Computed values

r2SCAN meta-GGA run on LiSr2OsN4 in P21/m finished: EFG tensor eigenvalue Vzz for Li = 0.059 ×10²¹ V/m², unsigned quadrupole coupling constant (QCC) of Li = 0.057 MHz, highest ν_NQR(Li) = 0.029 MHz
B3LYP run on cubic CuF (copper(I) fluoride) in F-43m finished: magnetic moment = 0.0 Bohr magnetons per atom
r²SCAN+D3(BJ)-ATM run on rhombohedral CsAuBr6 in R-3 finished: lowest zone-centre optic mode frequency (negative when imaginary) = 41.17 1/cm
r2SCAN meta-GGA run on rhombohedral LuBiC3N6 in R3 finished: median photon energy of the optical transitions = 5.742 eV
DFT (PBEsol) run on Sn3Ge3Si2 in R3m finished: lowest zone-centre optic mode frequency (negative when imaginary) = 31.79 1/cm
r2SCAN meta-GGA run on tetragonal TaCrPt14 in P4/mmm finished: avg. Bader vol. (Ta) = 11.2 Å³, avg. Bader vol. (Cr) = 9.3 Å³, avg. Bader vol. (Pt) = 16.0 Å³
r²SCAN+U and HSE06 run on triclinic PdCrF6 in P-1 finished: static εr = 6
r2SCAN meta-GGA run on tetragonal Ti4WRu3 in P4/mmm finished: cell volume per atom = 15 Å^3/atom
optB86b-vdW run on monoclinic VAu4 in C2/m finished: magnetic moment = 0.0 Bohr magnetons per atom [lab value: VAu4 (I4/m): saturation moment per atom 0.2 μB (0 K, approximate value, ordered alloy)]
r2SCAN meta-GGA run on orthorhombic CuSbF7 in Imma finished: elastic constant C11 = 86.3 GPa, elastic constant C12 = 23.1 GPa, elastic constant C13 = 9.7 GPa, elastic constant C22 = 55.0 GPa, elastic constant C23 = 14.1 GPa, elastic constant C33 = 9.7 GPa
r2SCAN meta-GGA run on orthorhombic Mg8Au2Ga3 in Cmmm finished: reflectivity at 450 nm = 65 %, reflectivity at 550 nm = 73 %, reflectivity at 633 nm = 77 %, reflectivity at 650 nm = 77 %
HSE06 hybrid DFT run on AlNb4 in C2/m finished: DOS within ~0.2 eV of EF = 0.829 states/eV per atom
HSE06 hybrid DFT run on monoclinic ZnAlGaSe2Te2 in C2 (remark: doubtful) finished: conduction-band effective mass = 0.30 mₑ
dielectric-dependent PBE0 run on amorphous Si0.8Nb0.2O2.1 on 4H-SiC (remark: a learned potential made the glass) finished: theoretical Eg,ins = 7.526 eV
r2SCAN meta-GGA run on tetragonal CrCo2Zn in P4/mmm finished: magnetic moment = 0.0 Bohr magnetons per atom
r2SCAN meta-GGA run on tetragonal SrPd2Zn4 in P42/mnm finished: density of states at the Fermi energy = 0.30 per eV per atom
r2SCAN meta-GGA run on orthorhombic Pd6Pt2Sb in Immm finished: E_f = -0.1 eV atom⁻¹
r2SCAN meta-GGA run on monoclinic NaC2O3N2H3 in P21/m finished: me* along [10−1] = 2.8 mₑ, effective electron mass at 21° to the [101] direction = 9.4 mₑ, effective mass of electrons along the crystallographic b axis = 9.7 mₑ
a dielectric-dependent hybrid + spin-orbit coupling run on junction between CaSnO3 and YScO3 on a (001) Ba0.5Sr0.5TiO3 substrate finished: band offset VBM(CaSnO3) − VBM(YScO3) = -0.922 eV, theoretical band gap of CaSnO3 = 5.01 eV, theoretical band gap of YScO3 = 6.69 eV
r2SCAN meta-GGA run on monoclinic Sn6TaOF15 in Cc finished: number of electrons in occupied 5s states per Sn atom = 1.7, VBM-referenced center of mass of the occupied Sn 5s partial DOS = -3.03 eV, number of electrons in occupied 5p states per Sn atom = 0.9, VBM-referenced center of mass of the occupied Sn 5p partial DOS = -3.18 eV, number of electrons in occupied 5d states per Ta atom = 2.1, VBM-referenced center of mass of the occupied Ta 5d partial DOS = -5.38 eV
r2SCAN meta-GGA run on rhombohedral Zr3Ru4In in R-3m finished: L* value = 77, a* value = -1, CIE b* = -2, C*ab = 2
r²SCAN+rVV10 run on monoclinic ordered SnTe0.25S0.75 in Pm finished: EFG tensor eigenvalue Vzz for Te = 12.7 ×10²¹ V/m², Te quadrupolar asymmetry parameter ηQ = 0.70
r2SCAN meta-GGA run on orthorhombic Zn2Ge5N8 in Cmc21 finished: theoretical E_gap = 1.9 eV
r2SCAN meta-GGA run on monoclinic Y2MnFeGe2C in Cm finished: magnetic moment = 0.1 Bohr magnetons per atom
MACE-MPA-0 (machine-learned potential) run on triclinic La4Y3ScO12 in P-1 finished: max. Γ phonon freq. (computed cell) = 596.6 1/cm, formation energy referenced to the Pnma phases of LaScO3 and LaYO3 = 10.21 meV per atom
HSE06 hybrid DFT run on K2GdF6 in P-62m finished: theoretical min. direct gap = 0.65 eV
PET-OMAD-S (machine-learned potential) run on tetragonal Ta3Pd2 in I4/mmm finished: incompressibility = 199 GPa
r²SCAN+rVV10 shifted to the HSE06 gap run on monoclinic Cs2PuI4Br2 in C2/m finished: theoretical E_onset − Eg = 0.20 eV, direct absorption onset at α = 10 μm⁻¹ = 2.22 eV, direct optical absorption coefficient α at λ = 589 nm = 4.9 per μm, photovoltaic efficiency limit of a 0.5 μm film from direct optical transitions = 25.4 %
r²SCAN + spin-orbit coupling run on orthorhombic VRhPd in Cmcm finished: magnetic anisotropy energy (MAE) = 0.045 meV per magnetic atom
r2SCAN meta-GGA run on monoclinic Cs2SiH2F4 in C2/m finished: E_f = -2.4 eV atom⁻¹
r²SCAN+rVV10 with HSE06 band edges run on orthorhombic CsCuS4 in P212121, V_Cs defect, growth conditions most conducive to defect formation (remark: further charges may be stable) finished: energy of defect formation with the Fermi level at the gap centre = 0.51 eV
r²SCAN + spin-orbit coupling run on tetragonal KMgBi in P4/nmm (remark: The undoped crystal's own electrons and holes change the coefficient by 10 μV/K or more up to 10¹⁸ per cm³ at 600 K and up to 10¹⁹ at 900 K, and the second set's often at heavier doping and lower temperature too. Those values, of which some even have their sign reversed, hang on the gap, and on giving electrons and holes the same relaxation time. r2SCAN usually makes a gap too narrow. HSE06 gives these bands a gap of 0.46 eV) finished: conductivity-to-relaxation-time ratio (undoped, a direction, 600 K) = 0.037 ×10¹⁸ per Ω m s, conductivity-to-relaxation-time ratio (undoped, a direction, 900 K) = 0.29 ×10¹⁸ per Ω m s, conductivity-to-relaxation-time ratio (undoped, c direction, 900 K) = 0.18 ×10¹⁸ per Ω m s